First-principles data

r²SCAN gives wurtzite indium(III) nitride [P63mc] a direction-averaged coefficient of linear thermal expansion (CLTE) at 300 K of 3.9 10⁻⁶/K, a linear thermal expansivity α averaged over the range 300–1000 K of 5.2 10⁻⁶/K, a coefficient of thermal expansion at 300 K in the full quasiharmonic approximation of 3.9 10⁻⁶/K, a mode-averaged Grüneisen parameter ⟨γ⟩ at T = 300 K of 0.77, a thermal pressure coefficient at 300 K of 1.6 MPa/K and a relative volume increase due to zero-point motion of 0.59 % of volume. When it is measured, the linear thermal expansion coefficient is 3.8 10⁻⁶/K (wurtzite, 298 K).
r²SCAN predicts that AgBaLaO3 [P21/m] has a mean net atomic charge of Ag from Bader analysis of 0.42 e, a mean net atomic charge of Ba from Bader analysis of 1.52 e, a mean net atomic charge of La from Bader analysis of 2.09 e and a mean net atomic charge of O from Bader analysis of -1.34 e.
r²SCAN predicts that Na3O3Sb [I-43m] has a ΔE_hull of 0.0 meV atom⁻¹, a cohesive energy per atom of 3.74 eV per atom, a mass density of 3.74 g cm⁻³ and an energy of formation including the spin-orbit interaction of -1.697 eV per atom.
r²SCAN predicts that ordered Cd0.75Hg0.25Se [P-43m] has a mass density of 6.106 g cm⁻³, a mean distance to the closest neighbouring atom of 2.658 Å, an a-axis length of 6.146 Å and an average nearest-neighbor distance at the 4-coordinate Se site of 2.661 Å.
r²SCAN predicts that HfPtZn [P-62m] has a nearest-neighbour Pt–Zn distance of 2.58 Å and a nearest-neighbour Hf–Pt distance of 2.80 Å.
r2SCAN+rVV10 gives a (100)-oriented InPSi2 surface [P21] a specific surface energy of 1.02 J m⁻².
GGA-PBEsol predicts that LiNbOsSn [F-43m] has a mean atomic volume of 15.6 A^3/atom.
HSE gives LaMg4Sr [F-43m] a calculated VBM–CBM gap of 0.00 eV.
HSE gives thorium titanate (ThTi2O6) [C2/c] a static εr of 32.9.
r²SCAN gives CaPd4Zn2Al [R-3m] a Zn NQCC (absolute value) of 12.3 MHz, a highest-frequency Zn NQR line of 3.69 MHz, a zz component of the Al electric-field-gradient tensor in its principal axis system of -0.98 ×10²¹ V/m², an EFG asymmetry (Al) of 0.00, an Al NQCC (absolute value) of 3.46 MHz and a highest-frequency Al NQR line of 1.04 MHz.
r²SCAN predicts that Ba4LiPb12 [Im-3m] has a formation enthalpy of -0.46 eV per atom.
r2SCAN+rVV10 with HSE06 band edges gives an As-for-Te substitution (AsTe) in digallium pentatelluride (Ga2Te5) [Cmc21] (site 4a at 0 0.24 0.27, in the growth that favours it most) a defect formation energy at the valence band maximum (q = +1) of 0.98 eV, a defect formation energy at the valence band maximum (q = 0) of 0.97 eV and a defect formation energy at the valence band maximum (q = -1) of 0.98 eV.